We ran DFT-r2SCAN on HfNiCuAl [P63mc] and found that its energy above hull is 10 meV/atom, its cohesive energy is 5.14 eV/atom, its states at Fermi level is 0.60 per eV per atom, its unenhanced Sommerfeld coefficient is 5.64 mJ/(mol K²), its density is 9.33 g/cm³ and its formation energy with spin-orbit coupling is -0.515 eV/atom. When LaRuGa2 intermetallic [P21/m, #11] is calculated with DFT-r2SCAN, the energy above hull is 27 meV/atom, the cohesive energy is 4.59 eV/atom, the states at Fermi level is 0.40 per eV per atom, the unenhanced Sommerfeld coefficient is 3.72 mJ/(mol K²) and the density is 8.09 g/cm³. When CaYMn2O6 [Pmn21] is calculated with r2SCAN+U, the energy above hull is 0.0 meV/atom, the states at Fermi level is 0.15 per eV per atom, the unenhanced Sommerfeld coefficient is 3.4 mJ/(mol K²) and the density is 5.15 g/cm³. When Mg4CrRh5 intermetallic [P4/mmm, #123] is calculated with DFT-r2SCAN, the energy above hull is 17 meV/atom, the cohesive energy is 4.16 eV/atom, the states at Fermi level is 0.54 per eV per atom, the unenhanced Sommerfeld coefficient is 12.6 mJ/(mol K²) and the density is 7.60 g/cm³. When Sr2Ir4Ga3Sn intermetallic [P-4m2, #115] is calculated with DFT-r2SCAN, the energy above hull is 53 meV/atom, the cohesive energy is 4.97 eV/atom, the states at Fermi level is 0.40 per eV per atom, the unenhanced Sommerfeld coefficient is 9.4 mJ/(mol K²), the density is 10.66 g/cm³ and the formation energy with spin-orbit coupling is -0.561 eV/atom. We ran DFT-r2SCAN on ScZr6Fe2 intermetallic [C2/m, #12] and found that its energy above hull is 101 meV/atom, its cohesive energy is 5.26 eV/atom, its states at Fermi level is 0.82 per eV per atom, its unenhanced Sommerfeld coefficient is 17.46 mJ/(mol K²) and its density is 6.37 g/cm³. We ran DFT-r2SCAN on EuDyPd2In4 intermetallic [Amm2, #38] and found that its energy above hull is 21 meV/atom, its states at Fermi level is 0.61 per eV per atom, its unenhanced Sommerfeld coefficient is 11.44 mJ/(mol K²), its density is 9.04 g/cm³ and its net moment without the 4f moments of Dy is 7.25 μB per formula unit. We ran DFT-r2SCAN on Cr3Fe intermetallic [P2/m, #10] and found that its energy above hull is 199 meV/atom, its cohesive energy is 3.58 eV/atom, its states at Fermi level is 0.11 per eV per atom, its unenhanced Sommerfeld coefficient is 1.04 mJ/(mol K²) and its density is 7.14 g/cm³. When Ca6Pd2Au [Immm] is calculated with DFT-r2SCAN, the energy above hull is 55 meV/atom, the cohesive energy is 3.20 eV/atom, the states at Fermi level is 0.59 per eV per atom, the unenhanced Sommerfeld coefficient is 12.60 mJ/(mol K²), the density is 4.22 g/cm³ and the formation energy with spin-orbit coupling is -0.523 eV/atom. We ran DFT-r2SCAN on Mg5Ni6In [Cmmm] and found that its energy above hull is 48 meV/atom, its cohesive energy is 3.36 eV/atom, its states at Fermi level is 0.34 per eV per atom, its unenhanced Sommerfeld coefficient is 9.7 mJ/(mol K²) and its density is 5.83 g/cm³. When CoNi2 intermetallic [Cmcm, #63] is calculated with DFT-r2SCAN, the energy above hull is 14 meV/atom, the cohesive energy is 4.68 eV/atom, the states at Fermi level is 0.88 per eV per atom, the unenhanced Sommerfeld coefficient is 6.21 mJ/(mol K²) and the density is 9.21 g/cm³. When lanthanum palladium germanide (La3Pd2Ge4) [C2/m, #12] is calculated with DFT-r2SCAN, the energy above hull is 1 meV/atom, the cohesive energy is 4.94 eV/atom, the states at Fermi level is 0.50 per eV per atom, the unenhanced Sommerfeld coefficient is 10.53 mJ/(mol K²) and the density is 7.28 g/cm³. We ran r2SCAN+rVV10 on yttrium copper telluride (Y2CuTe) [Cmcm, #63] and found that its energy above hull is 45 meV/atom, its cohesive energy is 4.71 eV/atom, its states at Fermi level is 0.45 per eV per atom, its unenhanced Sommerfeld coefficient is 4.28 mJ/(mol K²), its density is 6.08 g/cm³ and its formation energy with spin-orbit coupling is -0.874 eV/atom. When CaScPd2Ga2 [P-3m1] is calculated with DFT-r2SCAN, the energy above hull is 14 meV/atom, the cohesive energy is 4.15 eV/atom, the states at Fermi level is 0.60 per eV per atom, the unenhanced Sommerfeld coefficient is 8.46 mJ/(mol K²) and the density is 6.21 g/cm³. When NbV2Ga3 intermetallic [Cmmm, #65] is calculated with DFT-r2SCAN, the energy above hull is 56 meV/atom, the cohesive energy is 4.34 eV/atom, the states at Fermi level is 0.47 per eV per atom, the unenhanced Sommerfeld coefficient is 6.72 mJ/(mol K²) and the density is 7.49 g/cm³. We ran DFT-r2SCAN on MgMnPt2 [I4/mmm] and found that its energy above hull is 27 meV/atom, its cohesive energy is 4.88 eV/atom, its states at Fermi level is 0.19 per eV per atom, its unenhanced Sommerfeld coefficient is 1.76 mJ/(mol K²), its density is 12.87 g/cm³ and its formation energy with spin-orbit coupling is -0.778 eV/atom. When Y3Sc2Rh3 intermetallic [Cmcm, #63] is calculated with DFT-r2SCAN, the energy above hull is 29 meV/atom, the cohesive energy is 5.36 eV/atom, the states at Fermi level is 0.65 per eV per atom, the unenhanced Sommerfeld coefficient is 12.32 mJ/(mol K²) and the density is 6.24 g/cm³. We ran DFT-r2SCAN on Zr3Pd2Al intermetallic [P4/mmm, #123] and found that its energy above hull is 93 meV/atom, its cohesive energy is 5.36 eV/atom, its states at Fermi level is 0.91 per eV per atom, its unenhanced Sommerfeld coefficient is 12.84 mJ/(mol K²) and its density is 7.69 g/cm³. When iron indium oxide (Fe2InO4) [C2/m, #12] is calculated with r2SCAN+U, the energy above hull is 49 meV/atom, the states at Fermi level is 0.13 per eV per atom, the unenhanced Sommerfeld coefficient is 2.10 mJ/(mol K²) and the density is 5.72 g/cm³. We ran DFT-r2SCAN on Co2B [Pnma] and found that its energy above hull is 104 meV/atom, its cohesive energy is 5.30 eV/atom, its states at Fermi level is 0.83 per eV per atom, its unenhanced Sommerfeld coefficient is 5.85 mJ/(mol K²) and its density is 8.20 g/cm³. In the lab, Co2B (I4/mcm) shows a Sommerfeld coefficient of 13.401 mJ/(mol K²) and a density of 8100 kg/m³, or 8.1 g/cm³. We ran DFT-r2SCAN on Zr3Ni2PtZn3 intermetallic [P-62m, #189] and found that its energy above hull is 26 meV/atom, its cohesive energy is 4.63 eV/atom, its states at Fermi level is 0.62 per eV per atom, its unenhanced Sommerfeld coefficient is 13.05 mJ/(mol K²), its density is 8.96 g/cm³ and its formation energy with spin-orbit coupling is -0.575 eV/atom. We ran DFT-r2SCAN on CuAl intermetallic [P6/mmm, #191] and found that its energy above hull is 73 meV/atom, its cohesive energy is 3.91 eV/atom, its states at Fermi level is 0.30 per eV per atom, its unenhanced Sommerfeld coefficient is 1.44 mJ/(mol K²) and its density is 5.05 g/cm³. Measurements on CuAl (body-centered orthorhombic) find a density of 5.13 g/cm³. When Cs2Tl3Bi intermetallic [C2/c, #15] is calculated with DFT-r2SCAN, the energy above hull is 25 meV/atom, the cohesive energy is 1.93 eV/atom, the states at Fermi level is 0.38 per eV per atom, the unenhanced Sommerfeld coefficient is 5.34 mJ/(mol K²), the density is 6.71 g/cm³ and the formation energy with spin-orbit coupling is -0.317 eV/atom. We ran DFT-r2SCAN on Zr4InAsN2 [P-6m2, #187] and found that its energy above hull is 68 meV/atom, its cohesive energy is 6.07 eV/atom, its states at Fermi level is 0.37 per eV per atom, its unenhanced Sommerfeld coefficient is 6.88 mJ/(mol K²) and its density is 7.23 g/cm³.